Calculated properties

r²SCAN run on trigonal ZnS (space group P3m1) (remark: signs depend on the cell's orientation) finished: electro-optical coefficient r33 = -2.04 pm/V, electro-optical coefficient r13 = 0.98 pm/V, electro-optical coefficient r51 = 0.97 pm/V, electro-optical coefficient r22 = 0.00 pm/V